Calculated properties

* MgAl (C2/m): vdW-DF-cx volume of the conventional unit cell 157.8 Å³, number of formula units Z 4
* YNiHgGe2 (yttrium nickel mercury germanide) (I-4m2): SCAN conventional cell volume (Z = 2) 183.1 Å³
* KRh2Pb2 (I4/mmm): GGA-PBE unit cell volume (10 atoms) 272.6 Å³
* Pb3C2Ge (Cmc21): GGA-PBEsol unit cell volume (24 atoms) 523.0 Å³